{"formula": "AlW3", "sg": "Pm-3n, cubic", "xc": "G0W0@r²SCAN", "lifetime of electrons at 2 eV by G0W0 [fs]": 12.3, "inelastic mean free path of electrons at 2 eV by G0W0 [nm]": 5.8, "inelastic mean free path of electrons at 5 eV by G0W0 [nm]": 1.1, "lifetime of holes at 2 eV by G0W0 [fs]": 13.0, "inelastic mean free path of holes at 2 eV by G0W0 [nm]": 4.0}
{"formula": "MnPt15In4", "sg": "P4/mmm", "xc": "r2SCAN", "mean Bader basin volume (Mn) [Å³]": 9.7, "mean Bader basin volume (Pt) [Å³]": 17.2, "mean Bader basin volume (In) [Å³]": 12.7}
{"formula": "NH4CH2O2N", "sg": "Ibam", "xc": "r²SCAN+rVV10", "remark": "elastically unstable", "density [g/cm³]": 1.54}
{"formula": "In5LaSr4", "sg": "P4/mmm, tetragonal", "xc": "r2SCAN", "volume [Å³ per atom]": 33}
{"formula": "S4Sr6Te", "sg": "Cmcm, orthorhombic", "xc": "r²SCAN+rVV10", "calculated band gap with spin-orbit coupling [eV]": 0.00}
{"formula": "Cu3TaSe4 (100) covered by NbAu2 (11-20)", "xc": "r²SCAN+rVV10 with HSE06 band edges", "remark": "this method failed a lab check: a barrier's change between two metals on one substrate", "electron barrier [eV]": 0.85, "hole barrier [eV]": 1.55}
{"formula": "FeMg14MnO16", "sg": "P4/mmm, tetragonal", "xc": "r²SCAN+U", "distance to the next valence band of its spin [eV]": 0.10}
{"formula": "As2Bi3SbY6", "sg": "C2/m, monoclinic", "xc": "r²SCAN+rVV10", "nearest neighbours (Y–As) [Å]": 2.93, "nearest neighbours (Y–Sb) [Å]": 3.04, "nearest neighbours (Y–Bi) [Å]": 3.07}
{"formula": "Dy2FeGa6", "sg": "Fm-3m, cubic", "xc": "r2SCAN", "remark": "4f moments left out", "largest atomic moment [μB]": 2.35, "magnetisation [T]": 0.16, "size of the spin polarisation at Fermi level [%]": 28, "lead of parallel spins over the best other order [meV per magnetic atom]": 16}
{"formula": "Cs3Mg2PuCl9", "sg": "P-3m1", "xc": "r²SCAN+rVV10", "magnetisation [T]": 0.16}
{"formula": "CrRh2", "sg": "P63/mmc, hexagonal", "xc": "r2SCAN", "permittivity at 633 nm (ε1)": -11, "permittivity at 633 nm (ε2)": 36}
{"formula": "AlS6Y3", "sg": "Cmc21, orthorhombic", "xc": "r²SCAN+rVV10", "lattice thermal conductivity in its best direction at 300 K by the Boltzmann equation in r2SCAN [W/(m K)]": 4.35}
{"formula": "amorphous Si4O5N2", "case": "Bi on Si's site, mean over sites, Fermi level at the valence band's top, against rhombohedral Bi and Si", "xc": "r2SCAN", "remark": "the same calculation in HSE06 failed its lab check in oxides; a learned potential made the glass", "formation energy (charge +1) [eV]": 6.17, "formation energy (charge 0) [eV]": 6.39, "formation energy (charge -1) [eV]": 7.34, "formation energy (charge -2) [eV]": 11.59}
{"formula": "Sm-type dysprosium", "xc": "r2SCAN", "shear modulus [GPa]": 28.1, "Young's modulus [GPa]": 68.7, "Poisson ratio": 0.22, "density [g/cm³]": 8.45, "hydrostatic bulk modulus [GPa]": 41.2, "universal anisotropy index": 0.24, "measured": "Dy (P63/mmc): shear modulus = 25.5 GPa (polycrystal, 298 K), bulk modulus = 38.4 GPa (measurement temperature between 1 and 300 K); Dy (hcp, P63/mmc): Poisson's ratio = 0.247 (300 K), density = 8.56 g/cm³ (293 K); Dy (α, hexagonal, P63/mmc): Young's modulus = 61.4 GPa"}
{"formula": "Ca5Mg3Sr", "sg": "P63/mcm, hexagonal", "xc": "r2SCAN", "field gradient Vzz (Sr) [×10²¹ V/m²]": 4.78, "field gradient's asymmetry (Sr)": 0.00, "quadrupole coupling size (Sr) [MHz]": 35.3, "highest NQR line (Sr) [MHz]": 5.88, "field gradient Vzz (Mg) [×10²¹ V/m²]": 0.86, "field gradient's asymmetry (Mg)": 0.08}
{"formula": "As4Fe", "sg": "C2/m, monoclinic", "case": "at 300 kelvin", "xc": "r2SCAN", "frequency below which heat is carried in 100 nm grains (50%) [cm-1]": 113, "frequency below which heat is carried in 100 nm grains (90%) [cm-1]": 221}
{"formula": "CuPt3Si4Zr2", "sg": "P-4m2, tetragonal", "xc": "r2SCAN", "electrons per atom (filled shells, Si 3p)": 3.0, "band centre from the Fermi level (filled shells, Si 3p) [eV]": -4.61}
{"formula": "Al3Cu2NiSc2Zr", "sg": "Amm2, orthorhombic", "xc": "r2SCAN", "remark": "metallic, and in good metals electrons carry most of the heat", "bulk over shear modulus": 2.21, "longitudinal sound speed [km/s]": 6.09, "transverse sound speed [km/s]": 3.23, "mean sound speed [km/s]": 3.61, "Debye temperature [K]": 424, "minimum lattice thermal conductivity [W/(m K)]": 1.1}
{"formula": "Cr4NbO14W2", "sg": "P42nm, tetragonal", "xc": "r²SCAN+U", "volume [Å³ per atom]": 11}
{"formula": "ordered Cs1.5Rb1.5Bi", "sg": "P3m1, trigonal", "xc": "r²SCAN+rVV10", "mean electron mass [electron masses]": 0.15}
{"formula": "BaBiO6Pt", "sg": "P312, trigonal", "case": "uniaxial [11-20] strain of -1%", "xc": "MACE-MPA-0 (machine-learned potential)", "lowest optical phonon at the zone centre (negative if imaginary) [cm⁻¹]": 73.70}
{"formula": "trilithium niobate", "sg": "I4/mmm, tetragonal", "xc": "r2SCAN", "electron mass (in the ab plane) [m_e]": 0.36, "electron mass (along c) [m_e]": 38}
{"formula": "gallium mononitride", "sg": "P42/mnm, tetragonal", "xc": "r²SCAN + SOC", "valence spin splitting [meV]": 0.00, "valence spin splitting coefficient α [eV Å]": 0.00, "conduction spin splitting [meV]": 0.00, "conduction spin splitting coefficient α [eV Å]": 0.00}
{"formula": "FrCrMo2O8", "sg": "P-3m1", "xc": "r²SCAN+U", "energy above hull [meV/atom]": 0.0, "density [g/cm³]": 4.26, "formation energy with spin-orbit coupling [eV/atom]": -2.127}
{"formula": "a-Si0.8Ga0.2O1.9 on a GaP substrate", "xc": "r2SCAN", "remark": "a learned potential made the glass; this method failed its lab check", "insulator density [g/cm³]": 2.540, "insulator's optical permittivity": 2.227}
{"formula": "Ni3InSnSe2", "sg": "R-3m", "xc": "r2SCAN", "volume [Å³ per atom]": 17}
{"formula": "FePdTe4", "sg": "P2/m, monoclinic", "xc": "r²SCAN+rVV10", "elastic constant (C46) [GPa]": -9.0}
{"formula": "AgLaS2SeSr", "sg": "Cmcm, orthorhombic", "xc": "r²SCAN+rVV10", "electron density of states mass [m_e]": 1.3, "effective density of conduction states at 300 K [per cm³]": 3.8e+19, "distance to the next conduction band [eV]": 0.11, "hole mass [m_e]": 1.3, "hole density of states mass [m_e]": 2.2, "effective density of valence states at 300 K [per cm³]": 8.4e+19}
{"formula": "BaCu2O2", "sg": "I41/amd, tetragonal", "case": "uniaxial [001] strain of +3%", "xc": "B3PW91", "calculated band gap [eV]": 3.4}
{"formula": "BaF12V2", "sg": "C2, monoclinic", "xc": "HSE06", "calculated least direct gap [eV]": 4.98, "calculated band gap with spin-orbit coupling [eV]": 4.97}
{"formula": "ordered InSe0.75S0.25", "sg": "P63mc, hexagonal", "case": "arsenic substitutional on sulfur, 1 of 6 replaced", "xc": "MS0", "remark": "doubtful: it includes the strain energy of another functional's geometry", "substitution energy [eV]": 1.7}
{"formula": "β1-F6K2Th", "case": "p-type conduction", "xc": "r²SCAN + SOC", "remark": "The holes are so heavy that they may hop rather than move in bands, which the calculation assumes", "Seebeck coefficient at 300 K (doping 1e+18 per cm³) [μV/K]": 774, "Seebeck coefficient at 300 K (doping 1e+19 per cm³) [μV/K]": 576, "Seebeck coefficient at 300 K (doping 1e+20 per cm³) [μV/K]": 378, "Seebeck coefficient at 300 K (doping 1e+21 per cm³) [μV/K]": 184}